First-principles data

The (110) surface of Cu2CdSiSe4 (Pmn21) was studied in DFT-r2SCAN, where its γ_surf equals 0.25 J/m².